Calculated properties

formula  symmetry  case  theory  mean atomic volume [Å³ per atom]
Y2RhSn4  Amm2  -  DFT (r2SCAN)  24.7
Rb3Sr(BO3)2  P-3m1  -  DFT (r2SCAN)  17.7
Ca$_{2}$SF$_{2}$  I4/mmm  -  DFT (r2SCAN)  16.5
Sc$_{3}$HfCu$_{4}$  R$\bar{3}$m  -  DFT (r2SCAN)  16.9
ordered Mg$_{0.75}$Zn$_{0.25}$O  P3m1  -0.75% isotropic strain within the (0001) plane  DFT (PBEsol)  11.8
Ca$_{2}$Pd$_{3}$Al  R$\bar{3}$m  -  DFT (r2SCAN)  18.9
Pt$_{2}$CuZn$_{8}$  Immm  -  DFT (r2SCAN)  14.4
Nb$_{4}$GaC$_{2}$P  P$\bar{6}$m2  at a pressure of 3 GPa  TM  13.7
Ca$_{3}$Pt$_{5}$Ga$_{6}$  Pmmn  -  DFT (r2SCAN)  18.1
Sc$_{2}$Zr$_{4}$In$_{3}$N$_{3}$  C2/c  -  DFT (r2SCAN)  17.4
TaRuIrCu  Pmmm  -  PET-OMat-S (machine-learned potential)  14.5
Rb2PbAc6SnTe6  Fm-3m  -  r2SCAN+rVV10  39.5
NiAuAgIn  F$\bar{4}$3m  -  DFT (r2SCAN)  16.4
NiAsP  P213  -  DFT (r2SCAN)  14.6
Ba$_{8}$ZnSn$_{2}$  C2/m  -  DFT (r2SCAN)  46.0
Cs$_{2}$PoCl$_{6}$  Fm$\bar{3}$m  -  r2SCAN+rVV10  31.8